Computed values

With r²SCAN, we obtain for Rb2Au2Cd (C2/c) a current spin polarisation (positive for majority spin) of 0.0 %.

With r²SCAN, we obtain for AgO (I41/acd) a current spin polarisation (positive for majority spin) of 0.0 %, a lowest Drude plasma frequency in any crystal direction of 1.80 eV, a largest principal plasma frequency of 4.25 eV, a product of bulk resistivity and electron mean free path of 20.4 10⁻¹⁶ Ω m², a best-axis ρλ product of 10.2 10⁻¹⁶ Ω m² and a resistivity × electron MFP, worst axis of 40.9 10⁻¹⁶ Ω m².

With r²SCAN, we obtain for Mo3Re2C (P4132) a current spin polarisation (positive for majority spin) of 0.0 %, a lowest Drude plasma frequency in any crystal direction of 2.23 eV, a largest principal plasma frequency of 2.23 eV, a product of bulk resistivity and electron mean free path of 19.7 10⁻¹⁶ Ω m², a best-axis ρλ product of 19.7 10⁻¹⁶ Ω m² and a resistivity × electron MFP, worst axis of 19.7 10⁻¹⁶ Ω m².

Calculations on La3Ni4As4O2 (I4/mmm) with r²SCAN yield a current spin polarisation (positive for majority spin) of 0.0 %, a lowest Drude plasma frequency in any crystal direction of 0.38 eV, a largest principal plasma frequency of 4.20 eV, a product of bulk resistivity and electron mean free path of 19.2 10⁻¹⁶ Ω m², a best-axis ρλ product of 12.9 10⁻¹⁶ Ω m² and a root mean square Fermi velocity of 4.42 10⁵ m/s.

With r²SCAN, we obtain for Zr2Rh (I4/mcm) a current spin polarisation (positive for majority spin) of 0.0 %, a lowest Drude plasma frequency in any crystal direction of 3.54 eV, a largest principal plasma frequency of 3.68 eV, a product of bulk resistivity and electron mean free path of 11.3 10⁻¹⁶ Ω m², a best-axis ρλ product of 10.6 10⁻¹⁶ Ω m² and a resistivity × electron MFP, worst axis of 12.7 10⁻¹⁶ Ω m².

With r²SCAN, we obtain for D022 TiAl3 (I4/mmm) a current spin polarisation (positive for majority spin) of 0.0 %, a lowest Drude plasma frequency in any crystal direction of 4.14 eV, a largest principal plasma frequency of 4.54 eV, a product of bulk resistivity and electron mean free path of 14.4 10⁻¹⁶ Ω m², a best-axis ρλ product of 14.1 10⁻¹⁶ Ω m² and a resistivity × electron MFP, worst axis of 14.9 10⁻¹⁶ Ω m².

With r²SCAN, we obtain for CsY3Zn4Te2 (R-3m) a current spin polarisation (positive for majority spin) of 0.0 %, a lowest Drude plasma frequency in any crystal direction of 0.33 eV, a largest principal plasma frequency of 2.62 eV, a product of bulk resistivity and electron mean free path of 46.3 10⁻¹⁶ Ω m², a best-axis ρλ product of 31.3 10⁻¹⁶ Ω m² and a root mean square Fermi velocity of 3.64 10⁵ m/s.

With r²SCAN, we obtain for LaBeSiH (P4/nmm) a current spin polarisation (positive for majority spin) of 0.0 %.